[DFT-r2SCAN] Si3 V1 W4 (space group I4/mcm, no. 140): energy above hull = 0.0 meV/atom, cohesive energy = 6.62 eV/atom, states at Fermi level = 0.45 per eV per atom, unenhanced Sommerfeld coefficient = 8.48 mJ/(mol K²), density = 13 g/cm³, formation energy with spin-orbit coupling = -0.279 eV/atom
[DFT-r2SCAN] Nb1 P1 Pd1 (space group Pnma, no. 62): energy above hull = 95 meV/atom, cohesive energy = 5.37 eV/atom, states at Fermi level = 0.24 per eV per atom, unenhanced Sommerfeld coefficient = 1.68 mJ/(mol K²), density = 8.62 g/cm³
[DFT-r2SCAN] NiSn with 4/10 substitution of Ni atoms by Pt: volume change on forming from the elements = -8.31 %, heat of formation = -0.4454 eV/atom, energy above competing phases = -0.0139 eV/atom
[DFT-r2SCAN] Ca3 Mg2 (space group Fdd2, no. 43): energy above hull = 113 meV/atom, cohesive energy = 1.90 eV/atom, states at Fermi level = 0.90 per eV per atom, unenhanced Sommerfeld coefficient = 10.65 mJ/(mol K²), density = 1.64 g/cm³
[DFT-r2SCAN] SrGaSn (space group P-6m2): energy above hull = 63 meV/atom, cohesive energy = 3.20 eV/atom, states at Fermi level = 0.37 per eV per atom, unenhanced Sommerfeld coefficient = 2.58 mJ/(mol K²), density = 5.33 g/cm³, formation energy with spin-orbit coupling = -0.573 eV/atom
[DFT-r2SCAN] AgAl with gold occupying 2 out of 10 silver sites and antimony occupying 2 out of 10 aluminum sites (remark: it fails the test of stability): volume change on forming from the elements = -2.33 %, heat of formation = 0.0114 eV/atom, energy above competing phases = 0.22 eV/atom
[r2SCAN+rVV10] Au1 Cd1 Rb1 S2 (space group Pcca, no. 54): vibrational entropy (50 K) = 50.5 J/(mol K), vibrational entropy (100 K) = 102.0 J/(mol K), vibrational entropy (200 K) = 171.5 J/(mol K), vibrational entropy (298 K) = 217.5 J/(mol K), vibrational entropy (600 K) = 302.0 J/(mol K), vibrational entropy (1000 K) = 365.0 J/(mol K)
[PBEsol+DMFT] Ni2GaSi (space group P63/mmc): electronic heat capacity coefficient γ = 3.344 mJ/(mol K²)
[DFT-r2SCAN] Au5 Ni2 Pd5 (space group C2/m, no. 12): energy above hull = 56 meV/atom, cohesive energy = 3.95 eV/atom, states at Fermi level = 0.63 per eV per atom, unenhanced Sommerfeld coefficient = 17.9 mJ/(mol K²), density = 14.68 g/cm³, formation energy with spin-orbit coupling = -0.047 eV/atom
[DFT-r2SCAN] Au1 N1 Sc1 Ti2 (space group P4/mmm, no. 123): energy above hull = 35 meV/atom, cohesive energy = 5.51 eV/atom, states at Fermi level = 0.28 per eV per atom, unenhanced Sommerfeld coefficient = 3.35 mJ/(mol K²), density = 7.88 g/cm³, formation energy with spin-orbit coupling = -1.205 eV/atom
[DFT-r2SCAN] chi-phase Zr5Re24: energy above hull = 0.0 meV/atom, cohesive energy = 7.48 eV/atom, states at Fermi level = 0.79 per eV per atom, unenhanced Sommerfeld coefficient = 53.9 mJ/(mol K²), density = 17.71 g/cm³, formation energy with spin-orbit coupling = -0.249 eV/atom
[PBEsol+DMFT] Nb2 Re7 (space group P-3m1, no. 164): electronic heat capacity coefficient γ = 16.983 mJ/(mol K²)